DFT results

| compound | symmetry | theory | ρ [g/cm^3] | energy relative to competing phases [meV/atom] | E_coh [eV/atom] |
|---|---|---|---|---|---|
| BaLa2Fe2O7 | I4/mmm | r²SCAN+rVV10 | 6.68 | -14 | 6.27 |